Computed values

Crystal, Space group, Theory, Result
YInN2, "Pmmn, orthorhombic", PET-OMAD-S (machine-learned potential), volume of the unit cell (Z = 2) 107.0 Å³
Cu2Ta2P3Cl3, "Amm2, orthorhombic", PET-OMat-S (machine-learned potential), volume of the unit cell (20 atoms) 363.7 Å³
ordered Hg0.6Zn0.4Te, "Cm, monoclinic", AM05, volume of the unit cell 630.7 Å³; number of atoms in the cell 20
ThCu2Ge2, "P4/nmm, tetragonal", GGA-PBEsol, volume of the unit cell 171.5 Å³; number of atoms in the cell 10